Simulation summary

LiAgPtF6 (P-31c, trigonal)
functional: r2SCAN
convex hull distance ΔE_hull: 10 meV/atom
atomisation energy per atom: 3.60 eV per atom
density: 5.73 g/cm³
formation energy with SOC: -1.905 eV per atom

CaAu11Ge (C2/m, monoclinic)
functional: r2SCAN
partial DOS of Ca 3d states at E_F per eV and Ca atom: 0.25
partial DOS of Au 5d states at E_F per eV and Au atom: 0.086
partial DOS of Ge 4s states at E_F per eV and Ge atom: 0.094
partial DOS of Ge 4p states at E_F per eV and Ge atom: 0.50

Ge3SbSe6 (P21/m, monoclinic), (10-1) surface, terminated by Se over Ge
functional: r2SCAN+rVV10
E_vac − E_F: 5.03 eV

RbLaSeS (R3m, rhombohedral)
functional: r2SCAN+rVV10
barycentre of the filled part of the Se 4p band referenced to the valence band edge E_v: -0.83 eV
3p-projected electron count per S site in the occupied bands: 4.9
barycentre of the filled part of the S 3p band referenced to the valence band edge E_v: -1.24 eV

MnFe5 (Cmmm)
functional: r2SCAN
magnetic moment at the Mn site: 3.41 μ_B

CaF2(111) [Fm-3m] grown on Bi2O2Se(112) [I4/mmm], fit 2
functional: r2SCAN+rVV10
work of separation W_sep: 0.377 J m⁻²
minimum distance across the interface d_min: 2.50 angstrom
potential step due to the interface dipole: -0.0989 eV

Ag3TiF7 (R3m)
functional: rev-vdW-DF2
remark: doubtful: it includes the strain energy of another functional's geometry
heat of formation: -2.13 eV per atom

KTlV2O6 (C2/c)
functional: r2SCAN
mean atoms-in-molecules (AIM) charge on K: 0.89 e
mean atoms-in-molecules (AIM) charge on Tl: 0.85 e
mean atoms-in-molecules (AIM) charge on V: 2.24 e
mean atoms-in-molecules (AIM) charge on O: -1.04 e

Sr4Zn2N2AsP (Pm, monoclinic)
functional: PET-OMAD-S (machine-learned potential)
S-wave velocity of the polycrystalline material: 2.648 km s⁻¹
Debye temperature (elastic): 314.3 K

V3B7O12NI (I-4c2, tetragonal)
functional: r2SCAN+U
calculated VBM–CBM gap: 0.00 eV

antifluorite sodium monosulfide (Fm-3m, cubic), holes
functional: HSE06+SOC
thermoelectric power at 300 K and a carrier density of 1e+18 cm⁻³: 765 uV/K
thermoelectric power at 300 K and a carrier density of 1e+19 cm⁻³: 567 uV/K
thermoelectric power at 300 K and a carrier density of 1e+20 cm⁻³: 371 uV/K
thermoelectric power at 300 K and a carrier density of 1e+21 cm⁻³: 191 uV/K

YScZn (I4mm, tetragonal)
functional: r2SCAN
real part of the dielectric constant at a wavelength of 633 nm: -0.01
imaginary relative permittivity (2nk) at 633 nm: 16

Sc5RuAg4 (P4/mmm)
functional: r2SCAN
cell volume per atom: 19.1 Å^3/atom

Sr2CuF6 (I4/mmm, tetragonal)
functional: r2SCAN
total magnetic moment per atom: 0.00 μ_B/atom

ceria (ceric oxide) (Fm-3m, cubic), holes
functional: HSE06+SOC
thermoelectric power at 600 K and a carrier density of 1e+18 cm⁻³: 846 uV/K
thermoelectric power at 600 K and a carrier density of 1e+19 cm⁻³: 648 uV/K
thermoelectric power at 600 K and a carrier density of 1e+20 cm⁻³: 450 uV/K
thermoelectric power at 600 K and a carrier density of 1e+21 cm⁻³: 256 uV/K

Rb2TlFeCl6 (R-3m, rhombohedral)
functional: r2SCAN+U+rVV10
cell volume per atom: 30.7 Å^3/atom

C8H6Br4 (P-1, triclinic)
functional: r2SCAN+rVV10
elastic constant C44: 6.1 GPa
elastic constant C55: 5.9 GPa
elastic constant C66: 2.7 GPa
elastic constant C14: 0.1 GPa
elastic constant C15: -1.2 GPa
elastic constant C16: 0.0 GPa

Ca2InCl5 (Cmcm, orthorhombic)
functional: r2SCAN+rVV10
heat of formation: -2.33 eV per atom

manganese(III) oxychloride (P21/m, monoclinic)
functional: r2SCAN+U+rVV10
mean atoms-in-molecules (AIM) charge on Mn: 1.76 e
mean atoms-in-molecules (AIM) charge on O: -1.18 e
mean atoms-in-molecules (AIM) charge on Cl: -0.58 e

CsGeClF2 (P21/m)
functional: r2SCAN+rVV10
effective mass of electrons: 2.00 m_0

stannite Cu2ZnGeTe4
functional: r2SCAN+rVV10
heat of formation: -0.20 eV per atom

Li7Nb12O24 (P-1)
functional: r2SCAN
cell volume per atom: 10.9 Å^3/atom

LiCo5S8 (F-43m), at 300 K
functional: r2SCAN
phonon frequency at 50% of cumulative κ_lat (grain size 100 nm): 83 1/cm
phonon frequency at 90% of cumulative κ_lat (grain size 100 nm): 177 1/cm

Ca7TaSi2N9 (P21/m, monoclinic)
functional: r2SCAN
effective mass of electrons: 0.69 m_0